We ran r2SCAN+rVV10 on HgAs2 (P-3m1) and found that its theoretical minimum direct energy gap is 1.09 eV.

We ran HSE on Fr3PbHg2F9 (P-3m1) and found that its theoretical minimum direct energy gap is 3.97 eV, its theoretical band gap with SOC is 2.63 eV and its theoretical spin-orbit-corrected direct band-gap energy is 3.87 eV.

When NaTi(CN2)2 (R-3m) is calculated with r²SCAN, the theoretical minimum direct energy gap is 0.84 eV.

We ran B3LYP on AgVO2(IO3)2 (Pccn) (based on the r2SCAN crystal structure) (remark: it relaxed far from the starting structure) and found that its theoretical minimum direct energy gap is 2.98 eV.

When CsAg3Se2 (C2/m) is calculated with r²SCAN, the theoretical minimum direct energy gap is 0.51 eV.

When Au2BiP2 (C2/m) is calculated with r²SCAN, the theoretical minimum direct energy gap is 0.34 eV and the theoretical band gap with SOC is 0.00 eV.

We ran HSE on C20H22N2O10S2Zn (C2/m) and found that its theoretical minimum direct energy gap is 3.72 eV and its theoretical band gap with SOC is 3.62 eV.

We ran HSE on chalcopyrite zinc germanium nitride and found that its theoretical minimum direct energy gap is 3.00 eV and its theoretical band gap with SOC is 3.00 eV. In the lab, ZnGeN2 (Pna21) shows a band gap of 3.4 eV (vapor-liquid-solid grown, photoluminescence) and a band gap of 3.3 eV (approximate value).